Simulation summary

crystal & symmetry & method & crystal density [g/cm3] & energy relative to the most stable decomposition products [meV atom⁻¹] & E_coh [eV/atom] \\
\hline
triclinic Hf2O7W & P-1 & r²SCAN & 8.79 & 39 & 7.23 \\